Simulation summary

We ran r2SCAN and r2SCAN+rVV10 on AgAlIn4Se8 (space group P-42m) (remark: signs depend on the cell's orientation) and found that its lattice-mediated part of the Pockels coefficient r41 is 1.85 pm/V and its lattice-mediated part of the Pockels coefficient r63 is 0.78 pm/V.

We ran r2SCAN on BaSrMgTeO6 (space group F-43m) (remark: signs depend on the cell's orientation) and found that its lattice-mediated part of the Pockels coefficient r41 is -1.07 pm/V.

We ran r2SCAN on BaLaZnNbO6 (space group P1) (remark: signs depend on the cell's orientation) and found that its lattice-mediated part of the Pockels coefficient r33 is -8.47 pm/V, its lattice-mediated part of the Pockels coefficient r62 is 4.66 pm/V, its lattice-mediated part of the Pockels coefficient r61 is -4.75 pm/V, its lattice-mediated part of the Pockels coefficient r51 is 4.63 pm/V, its lattice-mediated part of the Pockels coefficient r22 is 4.06 pm/V and its lattice-mediated part of the Pockels coefficient r43 is -2.94 pm/V.

We ran r2SCAN on CaIn2O6Sn (space group R3) (remark: signs depend on the cell's orientation) and found that its lattice-mediated part of the Pockels coefficient r33 is -1.00 pm/V, its lattice-mediated part of the Pockels coefficient r13 is -0.59 pm/V, its lattice-mediated part of the Pockels coefficient r11 is -0.14 pm/V, its lattice-mediated part of the Pockels coefficient r51 is 0.13 pm/V, its lattice-mediated part of the Pockels coefficient r41 is 0.02 pm/V and its lattice-mediated part of the Pockels coefficient r22 is 0.05 pm/V.

We ran r2SCAN on c-N4Zr3 (remark: signs depend on the cell's orientation) and found that its lattice-mediated part of the Pockels coefficient r41 is 1.34 pm/V.

We ran r2SCAN on Ba3Mg2O12SrTe2 (space group R3m) (remark: signs depend on the cell's orientation) and found that its lattice-mediated part of the Pockels coefficient r22 is 0.45 pm/V, its lattice-mediated part of the Pockels coefficient r33 is -0.45 pm/V, its lattice-mediated part of the Pockels coefficient r51 is 0.34 pm/V and its lattice-mediated part of the Pockels coefficient r13 is 0.28 pm/V.